First-principles data

| Compound | Symmetry | System | Method | (+/0) level relative to the valence band maximum [eV] | (+/0) level's depth below the conduction band minimum [eV] |
|---|---|---|---|---|---|
| CuZn2AlSe4 | No. 121 | aluminum-on-zinc antisite defect (Al_{Zn}) | r2SCAN with HSE06 band edges | 2.21 | 0.02 |